DFT results

Crystal; Symmetry; Case; Method; Remark; Result
BaO₄Y₂; #63; electrons as charge carriers; HSE06 + spin-orbit coupling; -; "Seebeck coefficient S at T = 300 K and doping concentration 1e+18 cm⁻³ -436 μV K⁻¹; Seebeck coefficient S at T = 300 K and doping concentration 1e+19 cm⁻³ -243 μV K⁻¹; Seebeck coefficient S at T = 300 K and doping concentration 1e+20 cm⁻³ -87 μV K⁻¹"
MoN₂; #187; hole carriers; r²SCAN + spin-orbit coupling; The undoped crystal's own electrons and holes change the coefficient by 10 μV/K or more up to 10¹⁸ per cm³ at 900 K, and the second set's often at heavier doping and lower temperature too. Those values hang on the gap, and on giving electrons and holes the same relaxation time. r2SCAN usually makes a gap too narrow. HSE06 gives these bands a gap of 1.17 eV; "Seebeck coefficient S at T = 300 K and doping concentration 1e+18 cm⁻³ 389 μV K⁻¹; Seebeck coefficient S at T = 300 K and doping concentration 1e+19 cm⁻³ 203 μV K⁻¹; Seebeck coefficient S at T = 300 K and doping concentration 1e+20 cm⁻³ 84 μV K⁻¹; Seebeck coefficient S at T = 300 K and doping concentration 1e+21 cm⁻³ 36 μV K⁻¹"
ZnBe2Se3; Cc; holes; r²SCAN + spin-orbit coupling; -; "Seebeck coefficient S at T = 300 K and doping concentration 1e+18 cm⁻³ 491 μV K⁻¹; Seebeck coefficient S at T = 300 K and doping concentration 1e+19 cm⁻³ 299 μV K⁻¹; Seebeck coefficient S at T = 300 K and doping concentration 1e+20 cm⁻³ 134 μV K⁻¹; Seebeck coefficient S at T = 300 K and doping concentration 1e+21 cm⁻³ 46 μV K⁻¹"
palmierite-type Ba₃Nb₂O₈; -; electrons as charge carriers; r²SCAN + spin-orbit coupling; -; "Seebeck coefficient S at T = 300 K and doping concentration 1e+18 cm⁻³ -433 μV K⁻¹; Seebeck coefficient S at T = 300 K and doping concentration 1e+19 cm⁻³ -251 μV K⁻¹; Seebeck coefficient S at T = 300 K and doping concentration 1e+20 cm⁻³ -160 μV K⁻¹; Seebeck coefficient S at T = 300 K and doping concentration 1e+21 cm⁻³ -107 μV K⁻¹"